Computed values

| Compound | Symmetry | Method | Frequency of the most intense IR-active phonon [cm-1] | Intensity of the strongest IR band [km/mol] | Total infrared absorption intensity [km/mol] | Highest infrared-active longitudinal optical mode frequency [cm-1] |
|---|---|---|---|---|---|---|
| SrCo(AsO4)(OH) | P2_12_12_1, #19 | r2SCAN+U and HSE06 | 3514 | 1060 | 5385 | 3537 |
| RbAu(SO4)2 | P-1, #2 | r2SCAN | 856 | 2448 | 6295 | 1326 |
| Se | C2221 | r2SCAN+rVV10 and r2SCAN | 296 | 6.19 | 9.29 | 298 |
| SrY2Si3O10 | P-1, #2 | r2SCAN | 869 | 1040 | 12256 | 1094 |
| Be2GeSiN4 | I-4, #82 | r2SCAN | 710 | 2881 | 8373 | 1022 |
| BeGeAsP | I2_12_12_1, #24 | r2SCAN | 569 | 208 | 788 | 581 |
| rhombohedral Bi2Se3 | R-3m | r2SCAN+rVV10 and r2SCAN | 77 | 2081 | 2390 | 180 |
| beta-GaS | - | r2SCAN+rVV10 and r2SCAN | 295 | 456 | 498 | 359 |
| CaSb2Te4 | R-3m | r2SCAN+rVV10 and r2SCAN | 61 | 1210 | 3511 | 226 |
| BaSrMgSb2 | Cmc2_1, #36 | r2SCAN+rVV10 and r2SCAN | 136 | 213 | 1123 | 261 |
| CaMnP4O12 | C2/c, #15 | r2SCAN+U and HSE06 | 1272 | 1945 | 12655 | 1349 |
| MoSeS | P-6m2, #187 | r2SCAN+rVV10 and r2SCAN | 292 | 47.3 | 72.6 | 461 |
| PdGeSe3 | C2/m, #12 | r2SCAN+rVV10 and r2SCAN | 247 | 199 | 436 | 310 |
| ZrPtGe | F-43m, #216 | r2SCAN | 211 | 276 | 472 | 225 |
| PbFeO(BO3) | Pnma, #62 | r2SCAN+U and HSE06 | 1210 | 1900 | 7372 | 1310 |
| NaScP2O7 | P21/c | r2SCAN | 921 | 1460 | 9482 | 1281 |